| Formula | Space group | Method | Hole mass (at 24° from [1−11]) [m_e] | Hole mass (at 3° from [10−1]) [m_e] | Hole mass (at 5° from [111]) [m_e] |
|---|---|---|---|---|---|
| triclinic CsKSiOSe<sub>2</sub> | P-1 | r²SCAN+rVV10 | 0.65 | 2.1 | 40 |